DFT results

SbTe$_{2}$ (P$\bar{3}$m1) | r2SCAN meta-GGA | root mean square Fermi velocity 10.59 10⁵ m/s | unscreened plasma frequency along a 6.92 eV | b-axis plasma energy ħω_p 6.92 eV | plasma frequency for light polarized along c 8.09 eV
ScFeGe (P$\bar{6}$2m) | r2SCAN meta-GGA | root mean square Fermi velocity 1.06 10⁵ m/s | unscreened plasma frequency along a 0.51 eV | b-axis plasma energy ħω_p 0.51 eV | plasma frequency for light polarized along c 0.76 eV